Calculated properties

- Sc3Pt4In (Pmma): r2SCAN real permittivity ε′ at 633 nm -7.1, dielectric loss factor ε″ at 633 nm wavelength 6.1
- amorphous Si40N40O20 (at.%), interstitial H atom: HSE06 (remark: this method failed its lab check in oxides; a learned potential made the glass; the carrier often lies away from the defect) CTL standard deviation across sites, (+1/0), relative to E_VBM 0.54 eV
- Al5Mn (P-62m): r2SCAN formation enthalpy -0.09 eV/atom
- Al2Ir2Ca (P4/nmm): r2SCAN N(EF) with SOC 0.32 per eV per atom, SOC-corrected cohesive energy 5.22 eV/atom